Simulation summary

## N1 Re2 W1 (P-3m1)
r2SCAN results
total magnetic moment: 0.00 μB per formula unit